| formula | symmetry | functional | remark | result |
|---|---|---|---|---|
| beta-iron(II) sulphate | - | PBE+U | - | total magnetic moment per formula unit 0.00 μB |
| Y5FeAg4 | P4/mmm, no. 123 | GGA-PBEsol | another spin order may be lower | total spin moment per formula unit 1.23 μB |
| CrNiO2 | P3m1, no. 156 | GGA-PBEsol | another spin order may be lower | total magnetic moment 4.47 μB per formula unit |
| Ni26Bi15S16 | Pm | r²SCAN | the magnetic order is undecided | net moment per formula unit 0.80 μB |
| aluminium orthoborate | P21/c, no. 14 | HSE | - | total spin moment per formula unit 0.00 μB |
| LiSr2NTe | P4/mmm, no. 123 | HSE | - | total magnetic moment 0.00 μB per formula unit |
| TiPt2Al4 | R-3m | rSCAN | other calculations of this phase find no net moment | net moment per formula unit 0.94 μB |
| YMn8Fe4 | I4/mmm | GGA-PBE | another spin order may be lower | total spin moment 3.9 μB/formula unit |
| Li2SiS3 | Cc, no. 9 | r2SCAN+rVV10 | - | magnetic moment per formula unit 0.00 μB |
| Rh2AgSn | Fm-3m, no. 225 | r²SCAN | - | total magnetic moment per formula unit 0.00 μB |
| Ti3GaO | Cmcm, no. 63 | DFT-LDA | - | total spin moment per formula unit 0.00 μB |
| NiPtF6 | R-3 | WC | - | net magnetic moment 2.0 μB/formula unit |
| Rh3B7O13Br | F-43c, no. 219 | r²SCAN | - | total spin moment 0.00 μB per formula unit |
| Hf6NiSb2 | P-62m, no. 189 | r²SCAN | - | net magnetic moment 0.00 μB/formula unit |
| In(OH)3·H2O | Pc, no. 7 | r2SCAN+rVV10 | - | magnetic moment 0.00 μB per formula unit |
| Au2RuMoO6 | P1 | r²SCAN | - | magnetic moment 0.78 μB/formula unit |